rocksalt cadmium oxide / GGA-PBEsol / unit cell volume 102.9 Å³ / number of formula units Z 4 / volume per atom 12.87 Å³
nickel (Ni) / EAM (force field) / volume of the unit cell (4 atoms) 43.61 Å³
zincblende boron phosphide / GGA-PBE / unit cell volume 93.92 Å³ / number of atoms in the cell 8
TiNi2Al3 (P-3m1) / r²SCAN / cell volume V 80.31 Å³ / number of atoms in the cell 6 / volume per atom 13.38 Å³
C15 ScCo$_{2}$ / r²SCAN / unit-cell volume (Z = 8) 328.8 Å³
strontium trisulfide (SrS$_{3}$) (#41) / r2SCAN+rVV10 / volume of the unit cell 393.0 Å³ / number of formula units Z 4
Na$_{4}$Sc$_{3}$InS$_{8}$ (#166) / r²SCAN / unit-cell volume (hexagonal axes) 977.3 Å³ / number of atoms in the cell 48
half-Heusler NaZnAs / r2SCAN+rVV10 / conventional cell volume 241.3 Å³ / number of formula units Z 4
YMnAs$_{2}$ (#166) / r²SCAN / unit cell volume (hexagonal axes, Z = 3) 254.6 Å³
CaZn (#63) / r²SCAN / cell volume 209.5 Å³ / number of atoms in the cell 8 / volume per atom 26.19 Å³
orthorhombic CsPbBr3 (Pnma) / GGA-PBEsol / volume of the unit cell (20 atoms) 731.0 Å³
K$_{2}$HgSnSe$_{4}$ (#121) / r2SCANh / unit cell volume (16 atoms) 463.5 Å³ / volume per atom 28.97 Å³
Pd$_{5}$Ga$_{2}$O$_{8}$ (#12) / r²SCAN / unit cell volume 704.4 Å³ / number of atoms in the cell 60
WC (F-43m) / GGA-PBEsol / conventional cell volume (Z = 4) 101.6 Å³
MgHgSn2P4 (I-4) / r2SCAN+rVV10 / cell volume V 399.0 Å³ / number of formula units Z 2
K$_{2}$OsO$_{2}$F$_{4}$ (#12) / r²SCAN (remark: doubtful: two programs disagree under PBEsol) / conventional cell volume 265.0 Å³ / number of atoms in the cell 18
NH4Ni(HCO2)Cl2 (C2/c) / r2SCAN+U+rVV10 / unit cell volume 542.9 Å³ / number of atoms in the cell 48
LiCrF$_{4}$ (#14) / GGA-PBE / unit-cell volume (12 atoms) 133.4 Å³ / volume per atom 11.12 Å³
Rb2WO3(TeO3) (P-43m) / r²SCAN / cell volume 652.8 Å³ / number of atoms in the cell 40
Pt7Ni (Fm-3m) / r²SCAN / unit cell volume (Z = 4) 475.4 Å³
Ba$_{3}$NiIrO$_{6}$ (#167) / PBE+U / volume of the conventional unit cell (hexagonal axes, 66 atoms) 1029 Å³ / volume per atom 15.59 Å³
Sn$_{5}$S$_{7}$Se$_{3}$ (#8) / PBE+D3(BJ) / conventional cell volume 704.8 Å³ / number of formula units Z 2
HfMoO$_{4}$ (#4) / PET-OMat-S (machine-learned potential) / volume of the unit cell (12 atoms) 138.0 Å³
Cs2RbGaF6 (Fm-3m) / GGA-PBEsol / unit cell volume (40 atoms) 760.1 Å³ / volume per atom 19.00 Å³